- monoclinic ordered Mg$_{0.25}$Cd$_{0.25}$Zn$_{0.5}$Te$_{0.5}$S$_{0.5}$ [#8]: HSE06 (remark: doubtful: it includes the strain energy of another functional's geometry) mixing enthalpy with respect to Cm MgCdZn$_2$S$_4$ and Cm MgCdZn$_2$Te$_4$ 56.17 meV atom⁻¹